PET-OMAD-S (machine-learned potential) predicts that Cu2Sn2Ca3As4 (P-3m1) has a cell volume V of 250.1 Å³ and a number of formula units Z of 1.
DFT-LDA gives LaPdAs (P-6m2) a cell volume V of 63.94 Å³ and a number of atoms in the cell of 3.
MACE-MPA-0 (machine-learned potential) predicts that elemental rubidium (Rb) (I4/mmm) (remark: doubtful) has a cell volume V (2 atoms) of 176.8 Å³.
DFT (PBEsol) gives beta-cristobalite-type GeO2 (I-42d) a cell volume V of 193.1 Å³ and a number of atoms in the cell of 12.
DFT (PBE) gives Ni2CoSi6 (I4/mmm) a cell volume V of 236.3 Å³ and a number of atoms in the cell of 18.
r2SCAN meta-GGA gives Nb5Ta4 (I4/mmm) a cell volume V (18 atoms) of 324.4 Å³.
r2SCAN meta-GGA predicts that Mg2PbS3O12 (P6_3/m) has a cell volume V (Z = 2) of 461.4 Å³ and a volume per atom of 12.82 Å³.
SevenNet-0 (machine-learned potential) gives caesium silver indium chloride (Cs2AgInCl6) (P4/mmm) a cell volume V of 316.7 Å³ and a number of atoms in the cell of 10.
DFT (PBEsol) gives Al5Cu4Fe (P4/mmm) a cell volume V (Z = 1) of 125.5 Å³.
r2SCAN meta-GGA gives Cr3ZrGe2 (P6_3/mmc) a cell volume V of 187.8 Å³ and a number of atoms in the cell of 12.
r2SCAN+U predicts that titania (TiO2) (I4/mmm) has a cell volume V (24 atoms) of 421.7 Å³ and a volume per atom of 17.57 Å³.
DFT (PBEsol) gives SnPt2Si (P2_1/m) a cell volume V of 139.5 Å³ and a number of formula units Z of 2.
r2SCAN meta-GGA gives alpha-iron sesquioxide (remark: doubtful: the run may have ended in a false, metastable or unconverged electronic or spin state) a cell volume V (hexagonal axes, Z = 6) of 302.1 Å³.
DFT (PBEsol) predicts that AuMgSrSiGe (C222_1) has a cell volume V of 412.0 Å³, a number of atoms in the cell of 20 and a volume per atom of 20.60 Å³.
r2SCAN meta-GGA predicts that RuLiBr6 (R-3) (remark: not the ground state) has a cell volume V (hexagonal axes, Z = 3) of 644.1 Å³.
r2SCAN meta-GGA gives Ga5N2PAs2 (Cm) a cell volume V (20 atoms) of 340.8 Å³.
DFT-LDA gives zirconium mononitride (ZrN) (P6_3/mmc) a cell volume V (4 atoms) of 47.74 Å³ and a volume per atom of 11.93 Å³.
r2SCANh gives MnNiCuO4 (Imma) a cell volume V of 280.6 Å³, a number of atoms in the cell of 28 and a volume per atom of 10.02 Å³.
DFT (PBEsol) predicts that In2Ga2NSb3 (P3m1) has a cell volume V of 215.8 Å³ and a number of atoms in the cell of 8.
HSE12+SOC predicts that Pt7Sc (Fm-3m) has a cell volume V (Z = 4) of 492.3 Å³.
r2SCAN meta-GGA gives Gd3YO6 (Ia-3) a cell volume V (80 atoms) of 1243 Å³.
DFT-LDA gives Ti4AgZn (P4/mmm) a cell volume V of 93.79 Å³ and a number of formula units Z of 1.
MACE-MPA-0 (machine-learned potential) gives InMoO4 (Cmmm) a cell volume V (Z = 2) of 151.9 Å³ and a volume per atom of 12.66 Å³.
PET-OMat-S (machine-learned potential) gives 2H-SiC (P63mc) a cell volume V of 42.02 Å³, a number of atoms in the cell of 4 and a volume per atom of 10.50 Å³.
HSE06 hybrid DFT predicts that Al4GaBAs6 (Cm) has a cell volume V of 510.3 Å³ and a number of formula units Z of 2.
r2SCAN meta-GGA predicts that silver(I) telluride (Ag2Te) (Pmmn) has a cell volume V (6 atoms) of 146.5 Å³.
HSEsol gives Zn2CdMgS4 (Cm) a cell volume V of 340.3 Å³ and a number of formula units Z of 2.
mBEEF gives Sn2Al4IrCe (P4/mmm) a cell volume V (8 atoms) of 167.6 Å³.
r2SCAN meta-GGA predicts that NbHfN2 (P2/m) has a cell volume V (4 atoms) of 44.46 Å³ and a volume per atom of 11.11 Å³.
SOGGA gives ZrSe (P6_3/mmc) a cell volume V (4 atoms) of 76.29 Å³.
DFT (PBE) predicts that Ni16V6GeSi6 (Fm-3m) has a cell volume V (Z = 4) of 1361 Å³ and a volume per atom of 11.73 Å³.
r2SCAN meta-GGA predicts that Tl2OsPr5 (Pbam) has a cell volume V of 493.9 Å³, a number of formula units Z of 2 and a volume per atom of 30.87 Å³.